Calculated properties

- H-type La2Si2O7 (space group P-1), +1.6% uniaxial strain along [010]: DD-RSH-CAM computed min. direct gap 8.553 eV